Within G0W0@r²SCAN, β-Cs₂O₄S is found to have a smallest direct quasiparticle gap from G0W0 on top of r2SCAN of 8.67 eV and an energy difference between the lowest direct and fundamental quasiparticle gaps (G₀W₀, r²SCAN starting point) of 0.03 eV.

Experiment gives CsHgSe3Y (Cmcm) a band gap of 2.54 eV (orthorhombic, single crystal, (001) face, measured on (001) crystal face). Within G0W0@r²SCAN, CsHgSe₃Y in Cmcm (start: r²SCAN) is found to have a smallest direct quasiparticle gap from G0W0 on top of r2SCAN of 2.83 eV and an energy difference between the lowest direct and fundamental quasiparticle gaps (G₀W₀, r²SCAN starting point) of 0.00 eV.